Computed values

| formula | symmetry | method | unit cell volume (Z = 4) [Å³] |
|---|---|---|---|
| Zn2Mn3O8 | P4332 | DFT-r2SCAN | 545.5 |